{"compound": "orthorhombic Ir3Co4", "space_group": "Imm2", "method": "PBEsol", "remark": "not the ground state", "net magnetic moment [μB per formula unit]": 5.10}
{"compound": "orthorhombic MnFe3Co", "space_group": "Imm2", "method": "LDA", "magnetic moment [μB/formula unit]": 0.05}
{"compound": "trigonal Ta5V5N12", "space_group": "P321", "method": "PBEsol", "remark": "another spin order may be lower", "magnetic moment [μB/formula unit]": 1.90}
{"compound": "helvine (Be3Mn4Si3O12S)", "method": "B3LYP", "remark": "in its own antiferromagnetic order", "total spin moment [μB per formula unit]": 0.00}
{"compound": "Sr2MnBr6", "space_group": "R-3", "method": "r²SCAN", "remark": "another spin order may be lower", "magnetic moment [μB per formula unit]": 5.00}
{"compound": "cubic Pd2CuAl", "space_group": "Fm-3m", "method": "r²SCAN", "total magnetic moment [μB per formula unit]": 0.00}
{"compound": "Na3MnCl5", "space_group": "I4/mcm", "method": "r²SCAN", "remark": "another spin order may be lower", "magnetic moment [μB per formula unit]": 5.00}
{"compound": "tetragonal AuThN", "space_group": "P4/nmm", "method": "r²SCAN", "total magnetic moment per formula unit [μB]": 0.00}
{"compound": "monoclinic manganese metavanadate", "method": "PBEsol", "magnetic moment per formula unit [μB]": 5.00}
{"compound": "tetragonal DyMg7", "space_group": "I4/mmm", "method": "r²SCAN", "remark": "4f moments left out", "magnetic moment [μB/formula unit]": 0.00}
{"compound": "KGd3O4Br2", "space_group": "P4/mmm", "method": "r2SCAN+rVV10", "remark": "the magnetic order is undecided", "magnetic moment per formula unit [μB]": 7.0}
{"compound": "rhombohedral InGaCuO4", "space_group": "R3m", "method": "LDA", "magnetic moment per formula unit [μB]": 1.03}
{"compound": "orthorhombic manganese aluminum germanide (MnAlGe)", "space_group": "Fdd2", "method": "r²SCAN", "total magnetic moment per formula unit [μB]": 0.00}
{"compound": "trigonal MgZnSeS", "space_group": "P3m1", "method": "r2SCANh", "net moment per formula unit [μB]": 0.00}
{"compound": "monoclinic lithium orthotantalate (Li3TaO4)", "space_group": "P2/c", "method": "HSE06", "net magnetic moment [μB/formula unit]": 0.00}
{"compound": "orthorhombic YNi4CuSi3", "space_group": "Cmcm", "method": "r²SCAN", "M_tot [μB per formula unit]": 0.00}
{"compound": "Fe4Co", "space_group": "I4/mmm", "method": "r²SCAN", "total spin moment [μB per formula unit]": 12.42}
{"compound": "Rb2PtCl4", "space_group": "P4/mmm", "method": "r2SCAN+rVV10", "net magnetic moment [μB/formula unit]": 0.00}
{"compound": "tetragonal V2Pd3", "space_group": "I4/mmm", "method": "r²SCAN", "total spin moment [μB/formula unit]": 0.00}
{"compound": "tetragonal NiBe3O", "space_group": "P-4m2", "method": "r²SCAN", "total spin moment [μB per formula unit]": 0.00}
{"compound": "orthorhombic BaSr2RhO5", "space_group": "Immm", "method": "HSEsol", "remark": "other calculations of this phase find no net moment", "magnetic moment [μB/formula unit]": 1.00}
{"compound": "Cs2Cu2ZrSe4", "space_group": "C222", "method": "r2SCAN+rVV10", "total spin moment [μB/formula unit]": 0.00}
{"compound": "monoclinic CuSbAs2", "space_group": "P21/c", "method": "r²SCAN", "total magnetic moment per formula unit [μB]": 0.00}
{"compound": "RbBaInMoO6", "space_group": "F-43m", "method": "r2SCANh", "magnetic moment [μB per formula unit]": 0.00}
{"compound": "monoclinic Pb2CuNpO6", "space_group": "C2/m", "method": "r²SCAN", "magnetic moment [μB per formula unit]": 0.00}
{"compound": "trigonal CaBi2O6", "space_group": "P-31m", "method": "HSEsol", "total magnetic moment [μB per formula unit]": 0.00}
{"compound": "hexagonal Ti2CoS3", "space_group": "P6322", "method": "WC", "remark": "not the ground state", "net moment per formula unit [μB]": 2.73}
{"compound": "tetragonal CuFeI4", "space_group": "I-42m", "method": "r2SCAN+rVV10", "net magnetic moment [μB/formula unit]": 0.00}
{"compound": "wurtzstannite copper cadmium germanium sulfide", "method": "r²SCAN", "total spin moment [μB/formula unit]": 0.00}
{"compound": "MgCo2O3", "space_group": "I4/mmm", "method": "r2SCAN+U", "magnetic moment [μB/formula unit]": 0.00}
{"compound": "monoclinic Y7BiCu16O32", "space_group": "P2", "method": "HSE06", "total magnetic moment [μB per formula unit]": 0.00}
{"compound": "hexagonal CsNbTe2", "space_group": "P63/mmc", "method": "r²SCAN", "magnetic moment per formula unit [μB]": 0.00}